When tetragonal In4Mg15Sn (space group P4/mmm) is calculated with r2SCAN, the bulk modulus B0 is 46 GPa.

We ran r2SCAN on rhombohedral magnesium nitride chloride (space group R-3m) and found that its N 2p PDOS per atom integrated over occupied states is 5.1, its band center ε_2p − E_VBM of occupied N states is -1.53 eV, its Cl 3p PDOS per atom integrated over occupied states is 5.7 and its band center ε_3p − E_VBM of occupied Cl states is -4.66 eV.

We ran GW (G₀W₀@r²SCAN) on orthorhombic CuN3Si2 (space group Cmc2_1) and found that its calculated Eg is 3.0 eV.

We ran r2SCAN on tetragonal Mg4Si2Sr (space group P4_2/mnm) and found that its G is 35.8 GPa, its Young modulus is 87.0 GPa, its Poisson's ratio ν is 0.22, its calculated density is 2.53 g cm⁻³, its hydrostatic bulk modulus is 50.8 GPa and its elastic anisotropy index Aᵁ is 0.11.

We ran PET-OMat-S (machine-learned potential) on monoclinic Al4As3Ga2N3 (space group Cm) (-2% uniaxial deformation along [010]) and found that its atomic volume is 16 Å³ per atom.

When hexagonal CeNaSn (space group P6_3/mmc) is calculated with r2SCAN, the plasma energy is 1.50 eV, the rms Fermi velocity ⟨v_F²⟩^(1/2) is 4.46 ×10⁵ m/s, the ρ0λ product is 100 ×10⁻¹⁶ Ω m², the lowest free-carrier plasma energy is 1.04 eV, the highest plasma frequency ωp in any direction is 2.13 eV and the product of bulk resistivity and mean free path (ρ0λ) along the optimal axis is 55.7 ×10⁻¹⁶ Ω m².

We ran r2SCAN on trigonal CdHgS4Zn2 (space group P3m1) and found that its atomic volume is 23 Å³ per atom.

When Hg3AsO4 (space group P21/c) is calculated with r2SCAN, the K/μ is 2.44, the compressional wave velocity is 2.55 km s⁻¹, the transverse acoustic velocity is 1.31 km s⁻¹, the mean sound velocity vm is 1.47 km s⁻¹, the θD is 169 K and the lower limit of lattice thermal conductivity is 0.43 W/m-K.

When hole transport in tetragonal cesium strontium chloride (space group P4/mbm) is calculated with HSE06 with spin–orbit coupling, the (PF/τ)_max (300 K) is 11 ×10¹⁰ W/(m K² s), the (PF/τ)_max (600 K) is 17 ×10¹⁰ W/(m K² s) and the (PF/τ)_max (900 K) is 19 ×10¹⁰ W/(m K² s).

We ran r²SCAN+rVV10 with HSE06 band edges on the orthorhombic Si2N2O(110)/orthorhombic InS(010) heterojunction and found that its valence-band edge of the film above that of the substrate is -1.12 eV and its conduction-band edge of the film above that of the substrate is 3.64 eV.

When cubic Li3TaTe4 (space group P-43m) is calculated with PBEsol, the orientationally averaged effective hole mass (harmonic average) is 1.134 m_e, the GH is 3.27 GPa, the E_Hill is 8.61 GPa, the C11 is 20.22 GPa and the C12 is 1.52 GPa.

We ran r²SCAN+U on NaFe4Mo5O20 (space group P-1) and found that its electron effective mass mn* (density of states) is 9.7 m_e, its effective DOS Nc (T = 300 K) is 7.5e+20 cm^-3, its separation between the lowest conduction band and the next one of the same spin is 0.00 eV, its m*_DOS,h is 8.2 m_e, its 300 K effective density of valence-band states NV is 5.9e+20 cm^-3 and its energy separation to the next valence band of the same spin is 0.07 eV.

We ran HSE06 on orthorhombic CdSe3Te2Zn4 (space group Imm2) and found that its calculated lowest direct band-gap energy E_dir is 1.746 eV.

We ran r2SCAN on Sr2Pt4GaSi3 (space group P-4m2) and found that its intensity reflection coefficient at 450 nm is 51 %, its intensity reflection coefficient at 550 nm is 62 %, its intensity reflection coefficient at 633 nm is 62 % and its intensity reflection coefficient at 650 nm is 62 %.

When monoclinic Ba3CuGa2 (space group C2/c) is calculated with r2SCAN, the E_form is -0.3 eV per atom.

When CsNdZnSe3 (space group Cmcm) is calculated with r²SCAN+rVV10 (remark: 4f levels left out), the hull distance is 0.0 meV atom⁻¹ and the calculated density is 5.15 g cm⁻³.

When trigonal AlNi4Ti2Zn (space group P-3m1) (cell parameters taken from Hf2Ni4ZnAl) is calculated with PBEsol, the C33 is 173.2 GPa, the C44 is 31.41 GPa, the Poisson's ratio (Voigt–Reuss–Hill average) is 0.347, the vL (polycrystal) is 5.170 km s⁻¹, the polycrystalline shear wave velocity is 2.502 km s⁻¹ and the Debye temperature derived from elastic moduli is 347.8 K.

We ran HSE12s on Zr2Si (space group P4/nmm) and found that its calculated Eg is 0.0 eV. Measurements on Zr2Si (tetragonal, I4/mcm) find a band gap of 0 eV (metallic, no gap).

We ran DD-RSH-CAM on interstitial Li in Cu2S (space group P43212) and found that its (+/0) thermodynamic transition level above the valence band edge is 1.75 eV and its (+/0) thermodynamic transition level below the conduction band edge is 0.02 eV.

When orthorhombic Ag2F8PuSr (space group Pmmm) is calculated with r²SCAN shifted to the HSE06 gap, the long-wavelength refractive index is 1.65, the optical dielectric constant is 2.71, the real refractive index (589 nm) is 1.71, the long-wavelength birefringence is 0.031, the optical birefringence at 589 nm is 0.055 and the direct absorption edge (α = 1 μm⁻¹) is 2.36 eV.

We ran r²SCAN+rVV10 on a tetragonal ZnSiAs2(100)/orthorhombic CaTiO3(010) stack and found that its interface separation energy is 0.47 J m-2, its shortest interatomic distance across the interface is 1.90 Å and its interfacial dipole energy is 3.12 eV.

We ran r²SCAN+U on triclinic MgO20P4V4 (space group P-1) and found that its mn* at 24° to the bc-plane normal is 3.0 m_e, its me* at 15° from b is 8.3 m_e and its electron m* at 15° relative to the a–b plane normal is 38 m_e.

When monoclinic MoO6Sr2Zn (space group C2/m) is calculated with r2SCAN, the EFG Vzz (Sr) is -2.79 ×10²¹ V/m², the asymmetry parameter of the electric field gradient at Sr is 0.54, the modulus of the strontium nuclear quadrupole coupling e²Qq/h is 20.6 MHz, the highest NQR transition frequency for Sr is 3.34 MHz, the EFG Vzz (Zn) is 0.46 ×10²¹ V/m² and the asymmetry parameter of the electric field gradient at Zn is 0.43.

When SnReF6 (space group Fm-3m) is calculated with r2SCAN, the electron effective mass mn* (density of states) is 9.7 m_e, the effective DOS Nc (T = 300 K) is 7.5e+20 cm^-3, the separation between the lowest conduction band and the next one of the same spin is 0.00 eV, the effective hole mass is 34 m_e, the m*_DOS,h is 30 m_e and the 300 K effective density of valence-band states NV is 4.1e+21 cm^-3.